{"compound": "TaCo2P3", "space_group": "No. 187", "method": "r²SCAN", "heat of formation [eV per atom]": -0.62}
{"compound": "(0001) Ba2P surface", "space_group": "No. 164", "method": "r²SCAN+rVV10", "vacuum work function [eV]": 2.89}
{"compound": "Rb4Cl3F", "space_group": "No. 221", "method": "PBEsol", "heat of formation [eV per atom]": -2.10}
{"compound": "TaVH4", "space_group": "No. 123", "method": "r²SCAN", "theoretical bandgap [eV]": 0.00}
{"compound": "La2SnS4", "space_group": "No. 122", "method": "r²SCAN+rVV10", "heat of formation [eV per atom]": -1.91}
{"compound": "ordered Hg0.5Cd0.5O", "space_group": "No. 12", "method": "r²SCANh", "magnetization M [μB/atom]": 0.00}
{"compound": "CsCl-type caesium bromide", "space_group": "No. 221", "method": "PBEsol", "me* [m_0]": 0.30}
{"compound": "MnFe2Co3", "space_group": "No. 189", "method": "r²SCAN", "cell volume per atom [Å3/atom]": 11.5}